DFT results

Formula; Symmetry; Theory; Energy above the ground-state hull [meV atom⁻¹]; Cohesive energy (E_coh) [eV/atom]; Total density of states (TDOS) at E_F [per eV per atom]; Bare linear specific-heat coefficient γ_b [mJ/(mol K²)]; Crystallographic density D_x [g cm⁻³]; ΔH_f (incl. SOC) [eV/atom]
TaCo3B2; P6/mmm, hexagonal; r2SCAN; 93; 6.08; 0.45; 6.42; 10.88; -0.326
ScHf3Ti2; P-62m; r2SCAN; 49; 5.38; 0.62; 8.76; 8.87; 0.033